Calculated properties

| Formula | Space group | Method | Remark | Result |
|---|---|---|---|---|
| cubic perovskite LaAlO<sub>3</sub> | - | r²SCAN | - | cell volume 54.15 Å³; number of formula units Z 1 |
| La<sub>2</sub>CuPtO<sub>6</sub> | P2<sub>1</sub>/c | r²SCAN | - | cell volume (Z = 2) 252.2 Å³ |
| Y<sub>3</sub>Pt<sub>4</sub>Ge<sub>6</sub> | P2<sub>1</sub>/m | r²SCAN | - | cell volume (26 atoms) 494.5 Å³ |
| BaPbTi<sub>2</sub>O<sub>6</sub> | P4mm | PBEsol | - | cell volume (10 atoms) 124.1 Å³ |
| C16 Zr2Ni | I4/mcm | PBE+D3 | - | cell volume 212.8 Å³; number of formula units Z 4 |
| InPbBi | Pnma | PBEsol | - | cell volume 348.8 Å³; number of formula units Z 4 |
| Mg<sub>2</sub>CoIrP<sub>2</sub> | Ibam | r²SCAN | - | cell volume 357.8 Å³; number of atoms in the cell 24 |
| Mg<sub>2</sub>SbSe<sub>2</sub> | P6<sub>3</sub>/mmc | LDA | - | cell volume 239.8 Å³; number of atoms in the cell 10 |
| ZrTeSe | F-43m | r2SCAN+rVV10 | - | cell volume (Z = 16) 1399 Å³; volume per atom 29.14 Å³ |
| NpGa<sub>6</sub> | P4/nbm | r²SCAN | - | cell volume (14 atoms) 269.5 Å³ |
| Ba<sub>2</sub>ZrTiO<sub>6</sub> | P4/mmm | rigid-ion Morse (force field) | - | cell volume (10 atoms) 137.7 Å³; volume per atom 13.77 Å³ |
| Pd3Te4 | C2/m | rVV10 | - | cell volume 347.8 Å³; number of formula units Z 2 |
| Zn2GeP2I2 | C2 | PBE | - | cell volume (14 atoms) 397.3 Å³; volume per atom 28.38 Å³ |
| Ti<sub>4</sub>Pd<sub>3</sub>Au | Pm | HSE06 | doubtful | cell volume 127.3 Å³; number of formula units Z 1 |
| Ag<sub>2</sub>SbGaTe<sub>4</sub> | Ama2 | PBEsol | - | cell volume (Z = 4) 1043 Å³ |
| Sc2SbAs | R-3m | r²SCAN | - | cell volume (hexagonal axes) 274.3 Å³; number of atoms in the cell 12; volume per atom 22.86 Å³ |
| ZrSe<sub>2</sub> | Fm-3m | PBE | - | cell volume (12 atoms) 286.9 Å³ |
| TlNdTe<sub>2</sub> | R-3m | r2SCAN+rVV10 | - | cell volume (hexagonal axes) 432.7 Å³; number of atoms in the cell 12 |
| Ba<sub>2</sub>Nd<sub>7</sub>P<sub>6</sub> | C2/m | r2SCAN+rVV10 | - | cell volume 930.0 Å³; number of atoms in the cell 30; volume per atom 31.00 Å³ |
| TaVGe<sub>2</sub> | Cmmm | r²SCAN | - | cell volume 733.0 Å³; number of atoms in the cell 48 |
| MgCd<sub>2</sub>ZnO<sub>4</sub> | P3m1 | SevenNet-0 (machine-learned potential) | - | cell volume 116.8 Å³; number of atoms in the cell 8 |
| CrSn4 | Im-3m | PBEsol | - | cell volume 243.7 Å³; number of formula units Z 2 |
| simple cubic Sn | - | r²SCAN | - | cell volume (1 atom) 28.59 Å³ |
| La6MgAl3AsSe13 | P3 | r²SCAN | - | cell volume 634.1 Å³; number of formula units Z 1 |
| C<sub>24</sub>H<sub>15</sub>F<sub>6</sub>O<sub>8</sub>PSe<sub>8</sub> | P-1 | rVV10 | - | cell volume (62 atoms) 737.7 Å³; volume per atom 11.90 Å³ |
| rutile-type SiO<sub>2</sub> | - | PBEsol | - | cell volume (6 atoms) 47.19 Å³ |
| Si<sub>7</sub>Ge | P-43m | MACE-MPA-0 (machine-learned potential) | - | cell volume 166.0 Å³; number of formula units Z 1 |
| Ba3In2 | I4/mmm | r²SCAN | - | cell volume (10 atoms) 449.3 Å³ |
| Sr-åkermanite (Sr2MgSi2O7) | P-421m | rigid-ion Morse (force field) | - | cell volume (Z = 2) 348.8 Å³ |
| Li<sub>6</sub>NO<sub>5</sub>I | F-43m | PBEsol | - | cell volume 557.7 Å³; number of atoms in the cell 52 |
| Co<sub>2</sub>Al<sub>2</sub>Ge | P3m1 | r²SCAN | - | cell volume (Z = 1) 65.50 Å³; volume per atom 13.10 Å³ |
| AgPdVF<sub>6</sub> | P31c | PBE+U | - | cell volume 253.4 Å³; number of formula units Z 2 |